Formula	Symmetry	Functional	Magnetisation [T]
C22H24Eu2O16	P-1	r²SCAN+rVV10	0.22